First-principles data

[HSE06 + SOC] CsLuS2 in R-3m, p-type conduction: thermoelectric power (TEP) at 900 K with doping of 1e+18 per cubic centimetre = 707 μV K⁻¹, thermoelectric power (TEP) at 900 K with doping of 1e+19 per cubic centimetre = 510 μV K⁻¹, thermoelectric power (TEP) at 900 K with doping of 1e+20 per cubic centimetre = 317 μV K⁻¹, thermoelectric power (TEP) at 900 K with doping of 1e+21 per cubic centimetre = 156 μV K⁻¹
[HSE06 + SOC] ordered Ga0.5Al0.5As0.5P0.5 in R3m, mobile electrons: thermoelectric power (TEP) at 900 K with doping of 1e+18 per cubic centimetre = -655 μV K⁻¹, thermoelectric power (TEP) at 900 K with doping of 1e+19 per cubic centimetre = -458 μV K⁻¹, thermoelectric power (TEP) at 900 K with doping of 1e+20 per cubic centimetre = -266 μV K⁻¹, thermoelectric power (TEP) at 900 K with doping of 1e+21 per cubic centimetre = -116 μV K⁻¹
[HSE06 + SOC] La2ZnPtO6 in P21/c, electrons: thermoelectric power (TEP) at 900 K with doping of 1e+18 per cubic centimetre = -734 μV K⁻¹, thermoelectric power (TEP) at 900 K with doping of 1e+19 per cubic centimetre = -536 μV K⁻¹, thermoelectric power (TEP) at 900 K with doping of 1e+20 per cubic centimetre = -339 μV K⁻¹, thermoelectric power (TEP) at 900 K with doping of 1e+21 per cubic centimetre = -152 μV K⁻¹
[r²SCAN + SOC] Sb2Te5 in C2/m, electrons (remark: The undoped crystal's own electrons and holes change the coefficient by 10 μV/K or more up to 10¹⁹ per cm³ at 600 K and up to 10¹⁹ at 900 K, and the second set's often at heavier doping and lower temperature too. Those values hang on the gap, and on giving electrons and holes the same relaxation time. r2SCAN usually makes a gap too narrow. HSE06 gives these bands a gap of 0.49 eV): thermoelectric power (TEP) at 900 K with doping of 1e+18 per cubic centimetre = -114 μV K⁻¹, thermoelectric power (TEP) at 900 K with doping of 1e+19 per cubic centimetre = -210 μV K⁻¹, thermoelectric power (TEP) at 900 K with doping of 1e+20 per cubic centimetre = -190 μV K⁻¹
[r²SCAN + SOC] zincblende GaN in F-43m, p-type conduction: thermoelectric power (TEP) at 900 K with doping of 1e+18 per cubic centimetre = 771 μV K⁻¹, thermoelectric power (TEP) at 900 K with doping of 1e+19 per cubic centimetre = 573 μV K⁻¹, thermoelectric power (TEP) at 900 K with doping of 1e+20 per cubic centimetre = 376 μV K⁻¹, thermoelectric power (TEP) at 900 K with doping of 1e+21 per cubic centimetre = 188 μV K⁻¹
[r²SCAN + SOC] BiGeF5 in P1, p-type conduction (remark: The holes are so heavy that they may hop rather than move in bands, which the calculation assumes): thermoelectric power (TEP) at 900 K with doping of 1e+18 per cubic centimetre = 811 μV K⁻¹, thermoelectric power (TEP) at 900 K with doping of 1e+19 per cubic centimetre = 613 μV K⁻¹, thermoelectric power (TEP) at 900 K with doping of 1e+20 per cubic centimetre = 414 μV K⁻¹, thermoelectric power (TEP) at 900 K with doping of 1e+21 per cubic centimetre = 216 μV K⁻¹
[HSE06 + SOC] YAlTiO5 in Pbam, mobile electrons: thermoelectric power (TEP) at 900 K with doping of 1e+18 per cubic centimetre = -703 μV K⁻¹, thermoelectric power (TEP) at 900 K with doping of 1e+19 per cubic centimetre = -505 μV K⁻¹, thermoelectric power (TEP) at 900 K with doping of 1e+20 per cubic centimetre = -309 μV K⁻¹, thermoelectric power (TEP) at 900 K with doping of 1e+21 per cubic centimetre = -130 μV K⁻¹
[HSE06 + SOC] CaIn2F8 in C2/m, p-type conduction (remark: The holes are so heavy that they may hop rather than move in bands, which the calculation assumes): thermoelectric power (TEP) at 900 K with doping of 1e+18 per cubic centimetre = 918 μV K⁻¹, thermoelectric power (TEP) at 900 K with doping of 1e+19 per cubic centimetre = 720 μV K⁻¹, thermoelectric power (TEP) at 900 K with doping of 1e+20 per cubic centimetre = 522 μV K⁻¹, thermoelectric power (TEP) at 900 K with doping of 1e+21 per cubic centimetre = 323 μV K⁻¹
[r²SCAN+U + SOC] heterogenite (CoO2H) in R-3m, mobile electrons: thermoelectric power (TEP) at 900 K with doping of 1e+18 per cubic centimetre = -839 μV K⁻¹, thermoelectric power (TEP) at 900 K with doping of 1e+19 per cubic centimetre = -641 μV K⁻¹, thermoelectric power (TEP) at 900 K with doping of 1e+20 per cubic centimetre = -443 μV K⁻¹, thermoelectric power (TEP) at 900 K with doping of 1e+21 per cubic centimetre = -251 μV K⁻¹
[r²SCAN + SOC] AgAlSiO4 in I-4, mobile electrons: thermoelectric power (TEP) at 900 K with doping of 1e+18 per cubic centimetre = -539 μV K⁻¹, thermoelectric power (TEP) at 900 K with doping of 1e+19 per cubic centimetre = -342 μV K⁻¹, thermoelectric power (TEP) at 900 K with doping of 1e+20 per cubic centimetre = -160 μV K⁻¹
[r²SCAN + SOC] Ba(OH)2·3H2O in Pnma, holes (remark: The holes are so heavy that they may hop rather than move in bands, which the calculation assumes): thermoelectric power (TEP) at 900 K with doping of 1e+18 per cubic centimetre = 860 μV K⁻¹, thermoelectric power (TEP) at 900 K with doping of 1e+19 per cubic centimetre = 662 μV K⁻¹, thermoelectric power (TEP) at 900 K with doping of 1e+20 per cubic centimetre = 463 μV K⁻¹, thermoelectric power (TEP) at 900 K with doping of 1e+21 per cubic centimetre = 265 μV K⁻¹
[HSE06 + SOC] HgTiO3 in R-3c, p-type conduction: thermoelectric power (TEP) at 900 K with doping of 1e+18 per cubic centimetre = 794 μV K⁻¹, thermoelectric power (TEP) at 900 K with doping of 1e+19 per cubic centimetre = 596 μV K⁻¹, thermoelectric power (TEP) at 900 K with doping of 1e+20 per cubic centimetre = 398 μV K⁻¹, thermoelectric power (TEP) at 900 K with doping of 1e+21 per cubic centimetre = 210 μV K⁻¹
[HSE06 + SOC] gamma′-GaSe, p-type conduction: thermoelectric power (TEP) at 900 K with doping of 1e+18 per cubic centimetre = 571 μV K⁻¹, thermoelectric power (TEP) at 900 K with doping of 1e+19 per cubic centimetre = 374 μV K⁻¹, thermoelectric power (TEP) at 900 K with doping of 1e+21 per cubic centimetre = 56 μV K⁻¹
[r²SCAN + SOC] NaCl-type DyP, p-type conduction (remark: The undoped crystal's own electrons and holes change the coefficient by 10 μV/K or more up to 10²⁰ per cm³ at 300 K, up to 10²¹ at 600 K and up to 10²¹ at 900 K, and the second set's often at heavier doping and lower temperature too. Those values, of which some even have their sign reversed, hang on the overlap, and on giving electrons and holes the same relaxation time. r2SCAN can close a real gap. In the DFT code and without spin-orbit coupling, HSE06 gives these bands no gap): thermoelectric power (TEP) at 900 K with doping of 1e+18 per cubic centimetre = -12 μV K⁻¹, thermoelectric power (TEP) at 900 K with doping of 1e+19 per cubic centimetre = -12 μV K⁻¹, thermoelectric power (TEP) at 900 K with doping of 1e+20 per cubic centimetre = -8 μV K⁻¹, thermoelectric power (TEP) at 900 K with doping of 1e+21 per cubic centimetre = 30 μV K⁻¹
[r²SCAN + SOC] Mg5Pd10Si16 in F-43m, electrons (remark: The undoped crystal's own electrons and holes change the coefficient by 10 μV/K or more up to 10²¹ per cm³ at 300 K, up to 10²¹ at 600 K and up to 10²¹ at 900 K, and the second set's often at heavier doping and lower temperature too. Those values hang on the overlap, and on giving electrons and holes the same relaxation time. HSE06 gives these bands no gap): thermoelectric power (TEP) at 900 K with doping of 1e+18 per cubic centimetre = -44 μV K⁻¹, thermoelectric power (TEP) at 900 K with doping of 1e+19 per cubic centimetre = -44 μV K⁻¹, thermoelectric power (TEP) at 900 K with doping of 1e+20 per cubic centimetre = -45 μV K⁻¹, thermoelectric power (TEP) at 900 K with doping of 1e+21 per cubic centimetre = -44 μV K⁻¹
[r²SCAN + SOC] β-AuSe, p-type conduction (remark: The undoped crystal's own electrons and holes change the coefficient by 10 μV/K or more up to 10²⁰ per cm³ at 300 K, up to 10²⁰ at 600 K and up to 10²⁰ at 900 K, and the second set's often at heavier doping and lower temperature too. Those values, of which some even have their sign reversed, hang on the overlap, and on giving electrons and holes the same relaxation time. r2SCAN can close a real gap. HSE06 gives these bands a gap of 0.15 eV): thermoelectric power (TEP) at 900 K with doping of 1e+18 per cubic centimetre = -33 μV K⁻¹, thermoelectric power (TEP) at 900 K with doping of 1e+19 per cubic centimetre = -29 μV K⁻¹, thermoelectric power (TEP) at 900 K with doping of 1e+20 per cubic centimetre = 12 μV K⁻¹, thermoelectric power (TEP) at 900 K with doping of 1e+21 per cubic centimetre = 95 μV K⁻¹
[r²SCAN + SOC] Rb6OBr4 in R-3c, mobile electrons: thermoelectric power (TEP) at 900 K with doping of 1e+18 per cubic centimetre = -517 μV K⁻¹, thermoelectric power (TEP) at 900 K with doping of 1e+19 per cubic centimetre = -321 μV K⁻¹, thermoelectric power (TEP) at 900 K with doping of 1e+20 per cubic centimetre = -143 μV K⁻¹
[HSE06 + SOC] Nb2O5 in C2, mobile electrons: thermoelectric power (TEP) at 900 K with doping of 1e+18 per cubic centimetre = -744 μV K⁻¹, thermoelectric power (TEP) at 900 K with doping of 1e+19 per cubic centimetre = -546 μV K⁻¹, thermoelectric power (TEP) at 900 K with doping of 1e+20 per cubic centimetre = -350 μV K⁻¹, thermoelectric power (TEP) at 900 K with doping of 1e+21 per cubic centimetre = -172 μV K⁻¹
[HSE06 + SOC] NaIn in Fd-3m, holes: thermoelectric power (TEP) at 900 K with doping of 1e+18 per cubic centimetre = -34 μV K⁻¹, thermoelectric power (TEP) at 900 K with doping of 1e+19 per cubic centimetre = -34 μV K⁻¹, thermoelectric power (TEP) at 900 K with doping of 1e+20 per cubic centimetre = -31 μV K⁻¹, thermoelectric power (TEP) at 900 K with doping of 1e+21 per cubic centimetre = 9 μV K⁻¹
[r²SCAN + SOC] Rb2O2 in Immm, p-type conduction: thermoelectric power (TEP) at 900 K with doping of 1e+18 per cubic centimetre = 789 μV K⁻¹, thermoelectric power (TEP) at 900 K with doping of 1e+19 per cubic centimetre = 591 μV K⁻¹, thermoelectric power (TEP) at 900 K with doping of 1e+20 per cubic centimetre = 394 μV K⁻¹, thermoelectric power (TEP) at 900 K with doping of 1e+21 per cubic centimetre = 206 μV K⁻¹
[HSE06 + SOC] NaPdPS4 in I4/mcm, p-type conduction: thermoelectric power (TEP) at 900 K with doping of 1e+18 per cubic centimetre = 695 μV K⁻¹, thermoelectric power (TEP) at 900 K with doping of 1e+19 per cubic centimetre = 497 μV K⁻¹, thermoelectric power (TEP) at 900 K with doping of 1e+20 per cubic centimetre = 303 μV K⁻¹, thermoelectric power (TEP) at 900 K with doping of 1e+21 per cubic centimetre = 133 μV K⁻¹
[r²SCAN + SOC] Ge2OF5 in C2/m, p-type conduction: thermoelectric power (TEP) at 900 K with doping of 1e+18 per cubic centimetre = 791 μV K⁻¹, thermoelectric power (TEP) at 900 K with doping of 1e+19 per cubic centimetre = 592 μV K⁻¹, thermoelectric power (TEP) at 900 K with doping of 1e+20 per cubic centimetre = 394 μV K⁻¹, thermoelectric power (TEP) at 900 K with doping of 1e+21 per cubic centimetre = 190 μV K⁻¹
[r²SCAN + SOC] γ-BaAlF5 in P2_1, mobile electrons: thermoelectric power (TEP) at 900 K with doping of 1e+18 per cubic centimetre = -550 μV K⁻¹, thermoelectric power (TEP) at 900 K with doping of 1e+19 per cubic centimetre = -352 μV K⁻¹, thermoelectric power (TEP) at 900 K with doping of 1e+20 per cubic centimetre = -167 μV K⁻¹
[r²SCAN + SOC] ordered In2Se0.5S2.5 in Pmmn, p-type conduction (remark: The undoped crystal's own electrons and holes change the coefficient by 10 μV/K or more up to 10¹⁹ per cm³ at 900 K, and the second set's often at heavier doping and lower temperature too. Those values hang on the gap, and on giving electrons and holes the same relaxation time. r2SCAN usually makes a gap too narrow. HSE06 gives these bands a gap of 1.27 eV): thermoelectric power (TEP) at 900 K with doping of 1e+18 per cubic centimetre = 46 μV K⁻¹, thermoelectric power (TEP) at 900 K with doping of 1e+19 per cubic centimetre = 522 μV K⁻¹, thermoelectric power (TEP) at 900 K with doping of 1e+20 per cubic centimetre = 343 μV K⁻¹, thermoelectric power (TEP) at 900 K with doping of 1e+21 per cubic centimetre = 159 μV K⁻¹